Calculated properties

Task: estimate the SOGGA result for Ta2WMoSe8 [P-6m2] (+0.8% uniaxial strain along [11-20]).
Answer: density of states within about 0.4 eV of the Fermi level 0.368 states/eV per atom

Task: estimate the r²SCAN+U and HSE06 result for Rb2NaTiF6 [Immm].
Answer: electronic permittivity 2.11, ionic permittivity 4.42, refractive index 1.45, birefringence 0.004, reflectance below the gap 0.034 and electronic polarisability 9.88 Å³ per formula unit

Task: estimate the SCAN+rVV10 result for MgGeSe2 [P4/mmm].
Answer: volume 21 Å³/atom

Task: estimate the optB88-vdW result for LiCsGeF₆ [P312].
Answer: shear modulus (Hill average) 14.02 GPa, Young's modulus (Hill average) 36.89 GPa, elastic constant C11 50.74 GPa, elastic constant C12 23.10 GPa and elastic constant C13 23.66 GPa

Q: What does r²SCAN+SOC give for p-type conduction in KLiPO₃F·H₂O [P2₁/c] (remark: The holes are so heavy that they may hop rather than move in bands, which the calculation assumes)?
A: The Seebeck coefficient at 300 K (doping 1e+18 per cm³) is 774 μV/K, the Seebeck coefficient at 300 K (doping 1e+19 per cm³) is 576 μV/K, the Seebeck coefficient at 300 K (doping 1e+20 per cm³) is 377 μV/K and the Seebeck coefficient at 300 K (doping 1e+21 per cm³) is 171 μV/K.

Task: estimate the r²SCAN+rVV10 result for F-43m GaAs(100) on F-43m GaP(100), fit 2.
Answer: shortest distance across 2.35 Å

Task: estimate the rSCAN result for a neutral native Al interstitial in Al₃Ag₂Ni [P-6m2] (relative to the pure elements, supercell of 24 atoms) (remark: doubtful: it includes the strain energy of another functional's geometry).
Answer: defect formation energy 1.4 eV

Q: What does PBEsol give for BaTeI [Immm]?
A: The lowest optical phonon at the zone centre (negative if imaginary) is 24.12 cm⁻¹.

Task: estimate the HSE06 result for a film of tetragonal MgGeAs₂(110) on tetragonal AgAlSe₂(110) (remark: not checked against measurements).
Answer: valence offset (film less substrate) 0.76 eV and conduction offset (film less substrate) -0.02 eV

Task: estimate the r²SCAN+SOC result for MnSO4·H2O [C2/c].
Answer: magnetic anisotropy energy 0.011 meV per magnetic atom

Task: estimate the r2SCAN result for Ca2Au3GaAl4 [P-4m2].
Answer: permittivity at 633 nm (ε1) -12 and permittivity at 633 nm (ε2) 19

Q: What does r2SCAN give for the (100) facet of TiTl₂O₃ [Pnma] (O-terminated, with TlO beneath)?
A: The tensile surface stress averaged over directions is -0.1 N/m.

Task: estimate the r2SCAN result for InRh₃La₂ [R-3m].
Answer: states at the Fermi level per eV per atom of its element (La 5d) 0.36, states at the Fermi level per eV per atom of its element (La 4f) 0.057, states at the Fermi level per eV per atom of its element (Rh 4d) 0.32, states at the Fermi level per eV per atom of its element (In 5s) 0.008 and states at the Fermi level per eV per atom of its element (In 5p) 0.33

Task: estimate the r2SCAN result for SnPr₂S₅ [Pbam] (at 300 kelvin).
Answer: median free path (heat carriers) 10 nm, median speed (heat carriers) 2.2 km/s and median lifetime (heat carriers) 4.5 ps

Q: What does r²SCAN+rVV10 give for AlBaSbS₄ [P2₁/m]?
A: The bulk modulus is 22 GPa.

Q: What does r2SCAN give for CuCoSnS4 [Imma]?
A: The rms displacement along one axis at 298 K (Cu) is 0.104 Å, the rms displacement along one axis at 298 K (Co) is 0.066 Å, the rms displacement along one axis at 298 K (Sn) is 0.078 Å and the rms displacement along one axis at 298 K (S) is 0.076 Å.

Task: estimate the r2SCAN result for NiMgO₂ [Pmmm].
Answer: calculated band gap 2.5 eV

Task: estimate the r²SCAN+rVV10 result for PaSm₂Na₂S₆ [C2/m] (remark: 4f levels left out).
Answer: energy above hull 43 meV/atom, density 4.58 g/cm³, net moment without 4f moments 1 μB per formula unit and formation energy with spin-orbit coupling -2.010 eV/atom

Q: What does r²SCAN+U+rVV10 give for PdCoCl₄ [C2/c]?
A: The mean electron mass is 2.10 m_e.

Q: What does PBE0 give for a Ta atom occupying a Zr lattice site paired with a vacancy on the O sublattice in monoclinic ZrO₂ [P2₁/c]?
A: The transition level above valence band (+3/+2) is 3.79 eV, the transition level above valence band (+2/+1) is 4.00 eV, the transition level above valence band (+1/0) is 4.75 eV, the transition level above valence band (0/-1) is 5.27 eV and the transition level above valence band (-1/-3) is 5.57 eV.

Q: What does r2SCAN give for AuCu₄Ta [F-43m]?
A: The bulk over shear modulus is 2.12, the longitudinal sound speed is 4.91 km/s, the transverse sound speed is 2.64 km/s, the mean sound speed is 2.95 km/s, the Debye temperature is 372 K and the minimum lattice thermal conductivity is 1.0 W/(m K).

Task: estimate the r²SCAN+rVV10 result for BiBa₄SbN [I4mm].
Answer: states at Fermi level with spin-orbit coupling 0.39 per eV per atom

Task: estimate the r2SCAN result for YRu2 [P63/mmc].
Answer: bulk modulus 176 GPa

Task: estimate the r²SCAN+SOC result for K₄GeSiSe₆ [P1].
Answer: valence spin splitting 18 meV and conduction spin splitting 0.00 meV

Q: What does HSE06 give for the (11-20) facet of ZrHfC [P3m1] (film thickness 8.2 Å)?
A: The work function is 3.2 eV.

Task: estimate the r2SCAN result for AgMg₄Ca [Pmma].
Answer: width of hyperbolic range 0.00 eV and mean interband ε2 from 800 to 2500 nm 38

Task: estimate the r2SCAN result for GaMn₄MgC₂ [P-6m2].
Answer: largest spin moment within a sphere 2.55 μB, mean spin splitting in the top 1 eV of filled states 0.017 eV, mean spin splitting in the bottom 1 eV of empty states 0.024 eV, largest spin polarisation of a current 0.0 % and best other order less best altermagnet 4.9 meV per magnetic atom

Q: What does r2SCAN give for Mo₃KSe₃ [P6₃/m]?
A: The lowest optical vibration at Γ is 40 cm⁻¹ and the highest vibration at Γ, without the longitudinal shift is 300 cm⁻¹.

Q: What does r2SCAN give for Al₂S₃ [Cc] (at 600 kelvin)?
A: The lattice thermal conductivity within one 100 nm grain (a) is 4.1 W/(m K), the lattice thermal conductivity within one 100 nm grain (b) is 3.2 W/(m K) and the lattice thermal conductivity within one 100 nm grain (c) is 4.3 W/(m K).

Task: estimate the r²SCAN+rVV10 result for C₁₀H₁₈AuClCuN₄O₄ [C222₁].
Answer: electron density of states mass 21 m_e, effective density of conduction states at 300 K 2.4e+21 per cm³, distance to the next conduction band of its spin 1.60 eV, hole density of states mass 21 m_e, effective density of valence states at 300 K 2.4e+21 per cm³ and distance to the next valence band of its spin 0.41 eV

Q: What does LDA give for Si₂CGe [P3m1] (ε_biax = +2.4% in the (0001) plane)?
A: The volume is 15 Å³/atom.

Task: estimate the r²SCAN+rVV10 result for K₂CsBP₂ [C2/c].
Answer: volume 31 Å³/atom